Simulation summary

According to r2SCAN, La21Fe8C12Bi7 in Fm-3m (remark: With all its spins parallel, the crystal lies 53 meV per spin above this order in r2SCAN, which is far less than in the model. So its spins don't follow the model, and none of these values can be relied on) has an average spin moment per Fe atom as its share of the total spin moment of 1.80 μB.